We ran r2SCAN on NaSbCl2F4 in P42/m and found that its first-neighbor distance r(Sb–F) is 1.92 Å, its first-neighbor distance r(Na–F) is 2.28 Å and its first-neighbor distance r(Sb–Cl) is 2.33 Å.

We ran r2SCAN+rVV10 with HSE06 band edges on a FePt(001) [P4/mmm]/MnF2(100) [P42/mnm] stack (remark: this method failed a lab check: a barrier's change between two metals on one substrate) and found that its electron barrier height is 2.08 eV and its hole barrier height is 2.74 eV.

When InTaO4 in I41/a (lattice parameters set to BiTaO4 values) is calculated with r2SCAN+D3(BJ), the average ε∞ is 4.806, the isotropically averaged refractive index n(λ → ∞) is 2.192 and the ne − no is -0.130.

When TbPd2Si2 in I4/mmm is calculated with r2SCAN, the free-carrier plasma frequency is 5.63 eV, the Fermi velocity vF (rms) is 7.09 ×10⁵ m/s, the λ × ρ0 is 11.2 ×10⁻¹⁶ Ω m², the ωp,min is 4.80 eV, the largest principal plasma frequency is 7.00 eV and the ρλ product along the best axis is 7.66 ×10⁻¹⁶ Ω m².